DFT results

La₃IrTe₂ (space group No. 70) was studied in r2SCAN+rVV10, where its volume equals 32 Å3/atom.
Within r2SCAN+rVV10, Zr₂CBi₂ (space group No. 166) is found to have an unscreened free-carrier plasma energy ħω_p of 5.39 eV, a lowest unscreened intraband plasma energy over electric-field directions of 1.52 eV, a lowest plasmon energy of 16.31 eV, a plasmonic FOM (−Re ε/Im ε) at 633 nm of 0.11, a solar absorptivity of the opaque material of 42 % and a luminous transmittance T_lum for a 10 nm thin film of 23 %.
Within r2SCAN, LaNi₄Ir (space group No. 65) is found to have an electron occupation of the 5d subshell per lanthanum atom of 2.4, a La 5d-band center vs. E_F (occupied states) of -2.95 eV, an electron occupation of the 4f subshell per lanthanum atom of 0.3, a La 4f-band center vs. E_F (occupied states) of -1.85 eV, an electron occupation of the 3d subshell per nickel atom of 8.8 and a Ni 3d-band center vs. E_F (occupied states) of -1.87 eV.
Within PBEsol, Fe3Ge (space group Pm-3m) (remark: without LO-TO splitting) is found to have a maximum zone-center phonon frequency (no LO-TO splitting) of 287 cm-1.
Within r2SCAN, SrAl₃ (space group No. 194) is found to have an ε′(633 nm) of -3.9 and an absorptive part ε_2 of the complex permittivity for 633 nm light of 22.
Ba₂Cu₃O₆ (space group No. 69) was studied in r2SCAN, where its average QTAIM atomic volume of Ba equals 23.6 Å3, its average QTAIM atomic volume of Cu equals 11.2 Å3 and its average QTAIM atomic volume of O equals 14.5 Å3.
Within r2SCAN+U, V₂SiO₄ (space group No. 74) is found to have a magnetic moment per atom of 0.0 Bohr magnetons per atom.
monolayer α-In₂Se₃ (octahedral In down) supported on Tl(0001) was studied in r2SCAN+rVV10, where its unrelaxed work of separation W_sep equals 0.624 J/m^2, its height of the monolayer above the substrate surface equals 2.89 Å and its work function Φ of the contact equals 3.63 eV.